DFT results

(130) Cr3GeC surface (Cmcm) by learned potential, on a structure that it relaxed and DFT didn't => C adsorption energy from a machine-learned potential (geometry optimized with that potential, not DFT) 1.55 eV
(001) PrCo2As2 surface (I4/mmm) by learned potential, on a structure that it relaxed and DFT didn't => C adsorption energy from a machine-learned potential (geometry optimized with that potential, not DFT) 2.87 eV, ML-potential ΔE_ads(CH3) on the ML-relaxed, not DFT-relaxed, structure 0.33 eV, E_ads(C) − E_ads(CH3) (ML potential energies and geometry, not DFT-relaxed) 2.54 eV